{"formula": "magnesium cadmium telluride Mg3CdTe4", "sg": "P-43m, No. 215", "xc": "r2SCAN+rVV10 with HSE06 band edges", "n-type doping limit below the CBM [eV]": 0.16}